First-principles data

We ran HSE06+SOC on electron carriers in alpha-TiY₂O₅ and found that its maximum S²σ/τ at 300 K is 10 ×10¹⁰ W/(m K² s), its maximum S²σ/τ at 600 K is 16 ×10¹⁰ W/(m K² s) and its maximum S²σ/τ at 900 K is 20 ×10¹⁰ W/(m K² s).

We ran HSE06+SOC on holes in VAg₃Se₃S (R3m) and found that its maximum S²σ/τ at 300 K is 16 ×10¹⁰ W/(m K² s), its maximum S²σ/τ at 600 K is 39 ×10¹⁰ W/(m K² s) and its maximum S²σ/τ at 900 K is 59 ×10¹⁰ W/(m K² s).

We ran r²SCAN+SOC on electron carriers in Ga₂SrAs₂ (P2/m) (remark: The undoped crystal's own electrons and holes change the coefficient by 10 μV/K or more up to 10¹⁸ per cm³ at 900 K, and the second set's often at heavier doping and lower temperature too. Those values hang on the gap, and on giving electrons and holes the same relaxation time. r2SCAN usually makes a gap too narrow. HSE06 gives these bands a gap of 0.83 eV) and found that its maximum S²σ/τ at 300 K is 12 ×10¹⁰ W/(m K² s), its maximum S²σ/τ at 600 K is 34 ×10¹⁰ W/(m K² s) and its maximum S²σ/τ at 900 K is 55 ×10¹⁰ W/(m K² s).

We ran r²SCAN+SOC on electron carriers in TaSr₂N₃ (C2/c) and found that its maximum S²σ/τ at 300 K is 13 ×10¹⁰ W/(m K² s), its maximum S²σ/τ at 600 K is 24 ×10¹⁰ W/(m K² s) and its maximum S²σ/τ at 900 K is 32 ×10¹⁰ W/(m K² s).